Simulation summary

Within GGA-PBEsol, Cd2Hg4Se3S3 in P1 is found to have a volume of the conventional unit cell (12 atoms) of 323.2 Å³.
HoPSe4 in P-1 was studied in r2SCAN+rVV10, where its volume of the conventional unit cell (12 atoms) equals 319.9 Å³ and its volume per atom equals 26.66 Å³.
Ca3LaAsTe2Se in R3m was studied in r2SCAN+rVV10, where its volume of the conventional unit cell (hexagonal axes) equals 716.2 Å³ and its number of atoms in the cell equals 24.
Within LAK, PbNdZnTaO6 in F-43m is found to have a volume of the conventional unit cell of 524.1 Å³ and a number of atoms in the cell of 40.
Within revPBE, Ag3Pt in Pm-3m is found to have a volume of the conventional unit cell (4 atoms) of 70.36 Å³.
ScTi5N3 in Imma was studied in r²SCAN, where its volume of the conventional unit cell (36 atoms) equals 470.9 Å³ and its volume per atom equals 13.08 Å³.
MoO3 (molybdenum trioxide) in R3c was studied in r²SCAN, where its volume of the conventional unit cell (hexagonal axes) equals 323.3 Å³, its number of formula units Z equals 6 and its volume per atom equals 13.47 Å³.
Within rev-vdW-DF2, HfSnSe4 in Imm2 is found to have a volume of the conventional unit cell (Z = 2) of 309.2 Å³.
Within MACE-MPA-0 (machine-learned potential), CoFeNi in P3m1 is found to have a volume of the conventional unit cell (Z = 1) of 33.94 Å³ and a volume per atom of 11.31 Å³.
Within r²SCAN, CsSnH in P2_1/m is found to have a volume of the conventional unit cell of 205.1 Å³ and a number of formula units Z of 2.
Within rVV10, Cl (chlorine) in C2/m is found to have a volume of the conventional unit cell of 107.5 Å³, a number of atoms in the cell of 4 and a volume per atom of 26.88 Å³.
HfPt3Si4 in Pm was studied in PET-MAD-S 1.6 (machine-learned potential), where its volume of the conventional unit cell equals 128.0 Å³ and its number of formula units Z equals 1.
Within HSE, ZrAlN2 in I41/amd is found to have a volume of the conventional unit cell of 165.8 Å³ and a number of atoms in the cell of 16.
Within GGA-PBEsol, Mg3STe2 in P3m1 is found to have a volume of the conventional unit cell of 353.0 Å³ and a number of formula units Z of 2.
Within r²SCAN, YCa2SbO6 in R3 is found to have a volume of the conventional unit cell (hexagonal axes) of 403.7 Å³ and a number of atoms in the cell of 30.
Within r²SCAN, Nb3Mo3Al2C4 in P3m1 is found to have a volume of the conventional unit cell of 155.4 Å³ and a number of atoms in the cell of 12.